First-principles data

MACE-MPA-0 (machine-learned potential) predicts that CuGa2Te4 in Aem2 has a unit cell volume (28 atoms) of 851.3 Å³ and a volume per atom of 30.40 Å³.
DFT (r2SCAN) gives intermetallic La2Mg3Ni2Al in Cm a unit cell volume of 341.9 Å³ and a number of atoms in the cell of 16.
GFN1-xTB (tight binding) gives BiGaIn4P4 in R3m a unit cell volume (hexagonal axes, Z = 3) of 843.5 Å³ and a volume per atom of 28.12 Å³.
PET-OMAD-S (machine-learned potential) predicts that BaPPd2Sb in Cm has a unit cell volume (10 atoms) of 224.0 Å³.
r²SCAN+rVV10 predicts that the rubidium sodium zirconium sulfide RbNaZrS3 in C2/c has a unit cell volume (Z = 4) of 644.4 Å³.
DFT (r2SCAN) predicts that VH2 in I4/mmm has a unit cell volume of 39.96 Å³ and a number of atoms in the cell of 6.
r²SCAN+rVV10 predicts that anti-Ruddlesden-Popper Ca4OP2 has a unit cell volume of 299.9 Å³ and a number of atoms in the cell of 14.
DFT (LDA) predicts that Ag3Br4Cl4Cu in C2/m (remark: doubtful) has a unit cell volume of 542.8 Å³, a number of atoms in the cell of 24 and a volume per atom of 22.62 Å³.
r²SCAN+rVV10 gives the cerium bismuth sulfide CeBi3S6 in P21/m a unit cell volume of 514.6 Å³ and a number of atoms in the cell of 20.
DFT (r2SCAN) gives the rubidium lithium indium sulfide Rb2Li3InS4 in P4222 a unit cell volume of 1882 Å³ and a number of atoms in the cell of 80.
vdW-DF-cx predicts that CdZn4Te5 in I-4m2 has a unit cell volume of 606.2 Å³ and a number of atoms in the cell of 20.
r²SCAN+D4 predicts that AsOCl3 in P21/m has a unit cell volume (Z = 2) of 269.9 Å³.
DFT-PBEsol gives intermetallic Sc2TaFe in Imm2 a unit cell volume of 140.5 Å³, a number of formula units Z of 2 and a volume per atom of 17.57 Å³.
DFT-PBEsol predicts that intermetallic Co3Cu in P-6m2 has a unit cell volume (4 atoms) of 42.37 Å³.
DFT-PBE predicts that GdB4 (gadolinium tetraboride) in P4/mbm has a unit cell volume of 206.2 Å³ and a number of atoms in the cell of 20.
PET-OMAD-S (machine-learned potential) predicts that the copper silver gallium bromide CuAgGa2Br8 in C2 has a unit cell volume (Z = 2) of 741.3 Å³.